Measured properties

[measured] Mg2CaCl6(H2O)12 (tachyhydrite, R-3, hexagonal axes, Z = 3): unit-cell volume = 1541 Å³